ZnMoNbTi (110) (space group P4mm), film thickness 6.9 Å
functional: PBEsol+DMFT
electronic heat capacity coefficient γ: 12.640 mJ/(mol K²)

Cr2V (space group I4/mmm)
functional: PBEsol+DMFT
electronic heat capacity coefficient γ: 3.795 mJ/(mol K²)

SnAuPd (110) (space group I4mm), film thickness 10.0 Å
functional: PBEsol+DMFT
electronic heat capacity coefficient γ: 1.845 mJ/(mol K²)

Rh3Co (space group Pm-3m), +0.75% uniaxial strain along [110]
functional: PBEsol+DMFT
electronic heat capacity coefficient γ: 26.272 mJ/(mol K²)

TlPd2Pt (space group P4/mmm)
functional: PBEsol+DMFT
electronic heat capacity coefficient γ: 6.416 mJ/(mol K²)

HfMoInN (space group P-3m1)
functional: PBEsol+DMFT
electronic heat capacity coefficient γ: 7.500 mJ/(mol K²)

Sn2Al2GaRhSc3, (010) slab, approximately 12 Å in thickness, {10-10}-oriented in the parent hexagonal frame, magnesium in place of the outermost scandium
functional: PBEsol+DMFT
electronic heat capacity coefficient γ: 7.263 mJ/(mol K²)

CuCo4Se8 (001) (space group F-43m), film thickness 4.9 Å
functional: PBEsol+DMFT
electronic heat capacity coefficient γ: 45.55 mJ/(mol K²)

GaFe2C (space group P63/mmc)
functional: PBEsol+DMFT
remark: not the ground state
electronic heat capacity coefficient γ: 26.472 mJ/(mol K²)

Ni2Co2Fe (space group R3m), (0001)-plane biaxial strain: -1.5%
functional: PBEsol+DMFT
electronic heat capacity coefficient γ: 64.80 mJ/(mol K²)

Ag2Co5Ir (space group Amm2), +1% uniaxial deformation along [001], cell otherwise fixed
functional: PBEsol+DMFT
electronic heat capacity coefficient γ: 273.44 mJ/(mol K²)

Ir8Ru3 (space group C2/m)
functional: PBEsol+DMFT
electronic heat capacity coefficient γ: 21.60 mJ/(mol K²)

Nb3Pd (space group Cmmm)
functional: PBEsol+DMFT
electronic heat capacity coefficient γ: 8.324 mJ/(mol K²)

Ni2ZrAs2 (space group I4/mmm), using the ZrNi2P2 cell parameters
functional: PBEsol+DMFT
electronic heat capacity coefficient γ: 4.860 mJ/(mol K²)

Ni3P (trinickel phosphide) (space group Cmcm), (001)-oriented surface, film thickness 6.6 Å
functional: PBEsol+DMFT
electronic heat capacity coefficient γ: 7.248 mJ/(mol K²)

Ni2SrSi (100) (space group Pmmn), film thickness 6.0 Å
functional: PBEsol+DMFT
electronic heat capacity coefficient γ: 8.888 mJ/(mol K²)

CrV2B6 (10-10) (space group P6/mmm), film thickness 17.8 Å
functional: PBEsol+DMFT
electronic heat capacity coefficient γ: 15.768 mJ/(mol K²)

Zn2RuY2 (space group I4/mmm)
functional: PBEsol+DMFT
electronic heat capacity coefficient γ: 4.015 mJ/(mol K²)

ZrNbSe2Te2 (space group P-3m1)
functional: PBEsol+DMFT
electronic heat capacity coefficient γ: 14.094 mJ/(mol K²)

Au4NiMg2 (space group I4/mmm)
functional: PBEsol+DMFT
electronic heat capacity coefficient γ: 7.420 mJ/(mol K²)

TiZrHf2Si2 (space group Fmm2)
functional: PBEsol+DMFT
electronic heat capacity coefficient γ: 8.178 mJ/(mol K²)

Ir3MnLa2P4 (space group P-4m2)
functional: PBEsol+DMFT
electronic heat capacity coefficient γ: 17.83 mJ/(mol K²)

CaRuO3 (calcium ruthenium trioxide) (space group R-3c)
functional: PBEsol+DMFT
electronic heat capacity coefficient γ: 23.790 mJ/(mol K²)
experiment: CaRuO3 (Pnma): Sommerfeld coefficient 84 mJ/(mol K²) (polycrystal, specific heat)

Ir2Nb2SiGe (space group P-6m2)
functional: PBEsol+DMFT
electronic heat capacity coefficient γ: 4.086 mJ/(mol K²)